Calculated properties

## orthorhombic SeSi₂ (space group P2₁2₁2)
HSE06+D3 results
unit cell volume (6 atoms): 123.4 Å³

## tetragonal AlCu₂FeS₄ (space group I4̄)
r2SCAN meta-GGA results
unit cell volume: 294.0 Å³
number of formula units Z: 2

## monoclinic C₃MoW₂ (space group Cm)
HSE06 hybrid DFT results
unit cell volume (12 atoms): 122.8 Å³
volume per atom: 10.23 Å³

## BaAl2SnO6 (space group I-42m)
MACE-MPA-0+D3(BJ) (machine-learned potential) results
unit cell volume: 224.8 Å³
number of formula units Z: 2
volume per atom: 11.24 Å³

## rhombohedral Ge₄Si (space group R3̄m)
GFN1-xTB (tight binding) results
unit cell volume (hexagonal axes): 716.2 Å³
number of atoms in the cell: 30

## tetragonal Cu₄In₅Nb (space group P4/mmm)
r2SCAN meta-GGA results
unit cell volume (Z = 1): 182.4 Å³

## FeCoB (space group Ima2)
r2SCAN meta-GGA results
unit cell volume (12 atoms): 106.2 Å³

## monoclinic BiO₄Sc (space group P2/c)
HSE06+D3 results
unit cell volume: 146.4 Å³
number of atoms in the cell: 12

## orthorhombic Lu₂O₅Zr (space group Cmcm)
r²SCAN+D3(BJ)-ATM results
unit cell volume: 475.9 Å³
number of atoms in the cell: 32
volume per atom: 14.87 Å³

## hexagonal PRhSc (space group P6̄2m)
r2SCAN meta-GGA results
unit cell volume: 135.5 Å³
number of atoms in the cell: 9
volume per atom: 15.05 Å³

## monoclinic F₅Pd (space group C2/c)
rev-vdW-DF2 results
unit cell volume: 297.8 Å³
number of formula units Z: 4
volume per atom: 12.41 Å³

## monoclinic Ge₄MoW (space group C2/m)
SevenNet-0 (machine-learned potential) results
unit cell volume: 185.6 Å³
number of formula units Z: 2

## β1-F₆K₂U
r2SCAN meta-GGA results
unit cell volume: 137.7 Å³
number of formula units Z: 1

## 2H-Se₂W
DFT-LDA results
unit cell volume: 116.8 Å³
number of atoms in the cell: 6
volume per atom: 19.47 Å³

## cubic GeO₂₀Sb₁₂ (space group I23)
r2SCAN meta-GGA results
unit cell volume (Z = 2): 990.0 Å³
volume per atom: 15.00 Å³

## orthorhombic Mo₃TaW₄ (space group Cmmm)
PET-MAD-S 1.6 (machine-learned potential) results
unit cell volume (16 atoms): 257.6 Å³

## monoclinic Cl₄PbRb₂ (space group C2/m)
r2SCAN meta-GGA results
unit cell volume (14 atoms): 454.0 Å³

## orthorhombic AsSbSeTe₂ (space group Imm2)
r2SCAN meta-GGA results
unit cell volume (Z = 4): 570.1 Å³

## body-centered cubic P
vdW-DF3-opt2 results
unit cell volume: 28.83 Å³
number of atoms in the cell: 2
volume per atom: 14.42 Å³

## M'-O₄TaY
HSEsol results
unit cell volume: 143.2 Å³
number of formula units Z: 2
volume per atom: 11.93 Å³

## rhombohedral GeRh₃Y₂ (space group R3̄m)
r²SCAN+rVV10 results
unit cell volume (hexagonal axes): 314.3 Å³
number of atoms in the cell: 18
volume per atom: 17.46 Å³

## TaVIrCo2 (space group Cmmm)
DFT (PBEsol) results
unit cell volume (20 atoms): 256.4 Å³

## hexagonal SiSrZn (space group P6₃/mmc)
PBEsol+U results
unit cell volume (Z = 2): 139.1 Å³

## monoclinic CoK₄NiP₄ (space group C2/m)
r²SCAN+rVV10 results
unit cell volume: 477.4 Å³
number of formula units Z: 2
volume per atom: 23.87 Å³

## tetragonal SiZr₂ (space group I4/mcm)
r2SCAN meta-GGA results
unit cell volume (Z = 4): 232.8 Å³

## tetragonal N₂Sb₃Sr₂Y₄ (space group I4/mmm)
r²SCAN+rVV10 results
unit cell volume (Z = 2): 570.9 Å³

## orthorhombic GeMnO₃ (space group Pbca)
PBE+D3 results
remark: D3 may have made this false
unit cell volume: 983.2 Å³
number of atoms in the cell: 80

## monoclinic CaLi₂S₆Y₃ (space group C2/m)
DFT (PBEsol) results
unit cell volume: 485.9 Å³
number of atoms in the cell: 24
volume per atom: 20.24 Å³

## trigonal CLaN₂O₂Sc (space group P3m1)
WC results
unit cell volume (Z = 1): 97.85 Å³

## L12 Fe₃Ga
DFT (PBEsol) results
unit cell volume (Z = 1): 46.60 Å³

## rhombohedral GaNbO₂ (space group R3̄m)
MACE-MPA-0 (machine-learned potential) results
unit cell volume (hexagonal axes, 12 atoms): 165.2 Å³
volume per atom: 13.77 Å³

## orthorhombic La₃N₄Ta (space group Pmn2₁)
r2SCAN meta-GGA results
unit cell volume: 310.1 Å³
number of atoms in the cell: 16